Simulation summary

r2SCAN+rVV10 gives a (11-20)-oriented surface of LiGe3SbTe5 (space group R3m) a specific surface energy of 0.5 J/m².